DFT results

Crystal, Space group, Case, measured, Theory, Remark, Result
orthorhombic perovskite barium titanate, -, "substitutional N on the O site (NO), site 4e at 0.5 0.24 0.27", -, r²SCAN with HSE06 band edges, "By its imaginary polar vibration the perfect crystal would distort at 0 K, and these numbers are for the undistorted form", photoluminescence linewidth at 300 K for recombination of a conduction-band electron with the defect in charge state 0 0.65 eV
CaLaPd8B2, P6/mmm, -, -, r2SCAN, -, number of electrons in occupied 5d states per La atom 2.0; normalized first moment of the occupied La 5d projected density of states about E_F -3.66 eV; number of electrons in occupied 4f states per La atom 0.2; normalized first moment of the occupied La 4f projected density of states about E_F -2.95 eV; number of electrons in occupied 4d states per Pd atom 9.3; normalized first moment of the occupied Pd 4d projected density of states about E_F -3.23 eV
ScRu2, P63/mmc, -, superconducting temperature 1.67 K (C14), anisotropic Eliashberg theory in PBEsol, -, superconducting transition temperature from anisotropic Eliashberg theory 7.6 K
TiNb2Sn, Ama2, -, -, r2SCAN, -, Ti 3d partial density of states at the Fermi level per eV per Ti atom 1.49; Nb 4d partial density of states at the Fermi level per eV per Nb atom 1.40; Sn 5s partial density of states at the Fermi level per eV per Sn atom 0.030; Sn 5p partial density of states at the Fermi level per eV per Sn atom 0.30
TiSnO4, I41md, -, -, r2SCAN, -, Kurtz–Perry effective second-harmonic generation coefficient d_KP 1.44 pm/V; max. d_SHG (all polarizations parallel) 3.53 pm/V; Miller's delta 0.017 pm/V
Cu3MgScSe4, P-43m, -, -, r2SCAN, -, B/G ratio 2.68; v_l 4.41 km/s; shear sound velocity 2.20 km/s; average sound velocity 2.47 km/s; Θ_D 263 K; κ_min 0.63 W/mK
ZnBeS2, I-42d, -, -, DD-RSH-CAM with spin-orbit coupling, -, theoretical energy band gap 4.71 eV
Ba2Ag2SeSF2, P4mm, -, -, r2SCAN, -, formation energy relative to the convex hull 2 meV/atom; cohesive energy per atom 4.41 eV atom⁻¹; crystallographic density D_x 6.09 g/cc
rutile tin dioxide, P42/mnm, In–Zn defect pair (InSn–ZnSn), -, PBE0, the host may rearrange around In_Sn–Zn_Sn(-1), E_bind for In_Sn′ + Zn_Sn^{×} -> (In_Sn-Zn_Sn)′ (isolated defects minus complex) 0.52 eV
Sr3Ca15Bi2Te16, P1, close pair, -, HSE06, doubtful: it includes the strain energy of another functional's geometry, E(pair) − E(isolated defects) -1.398 eV
Sr2Pd2Cu, C2/c, -, -, r2SCAN, -, interband imaginary permittivity ε″ at 3 eV 8.2; interband imaginary permittivity ε″ at 5 eV 4.8
α-cristobalite GeO2, P41212, interstitial O, -, r²SCAN with HSE06 band edges, -, unpaired electron count at charge +2 2; unpaired electron count at charge +1 1; unpaired electron count at charge 0 0.00; unpaired electron count at charge -1 1; unpaired electron count at charge -2 0.00
In3Ga3N5As, Cm, "substitutional C on the N site (CN) (site 4 of 5), 1 in 15", -, r²SCAN+D4, doubtful, energy of substitution 1.19 eV
1T-Sc2CCl2, P-3m1, -, -, rVV10, -, c33 53.68 GPa; c44 8.72 GPa; Poisson's ratio (Voigt–Reuss–Hill average) 0.270
KAgHfS3, P21/m, -, -, r2SCAN, -, K_0 36 GPa
MgRh2Sn, Fm-3m, -, -, r2SCAN, -, single-crystal elastic constant C11 215 GPa; single-crystal elastic constant C12 141 GPa; single-crystal elastic constant C44 97.5 GPa